Compound, Space group, Theory, Result
Mn3Pd5, Cmmm, r²SCAN, unit-cell volume (16 atoms) 237.3 Å³
C36H30Cl6Te3, R-3, r²SCAN+rVV10, "unit-cell volume (hexagonal axes, 225 atoms) 2716 Å³"
La6AlSn, P4/mmm, PBEsol, unit-cell volume (Z = 1) 237.4 Å³
CuSbSn, F-43m, r²SCAN, unit-cell volume (12 atoms) 276.7 Å³
ordered MoSSe0.5Te0.5, P3m1, LDA, unit-cell volume 114.1 Å³; number of atoms in the cell 6
CuLuO2, R-3m, r²SCAN, unit-cell volume (hexagonal axes) 175.2 Å³; number of formula units Z 3
Sc5Al3, I4/mmm, r²SCAN, unit-cell volume 330.9 Å³; number of atoms in the cell 16
full-Heusler HfNi2Sn, Fm-3m, LDA, unit-cell volume (Z = 4) 231.2 Å³; volume per atom 14.45 Å³
anti-CdCl2-type Cs2O, R-3m, r²SCAN+rVV10, unit-cell volume (hexagonal axes) 287.2 Å³; number of atoms in the cell 9
Li2TlVSe4, I-42m, r²SCAN+rVV10, unit-cell volume (16 atoms) 398.1 Å³
PbBi2Te2Se2, P2/m, rev-vdW-DF2, unit-cell volume (Z = 2) 448.5 Å³
Li4Mn3O16P4Sb, P1, r²SCAN+U, unit-cell volume (Z = 1) 322.3 Å³; volume per atom 11.51 Å³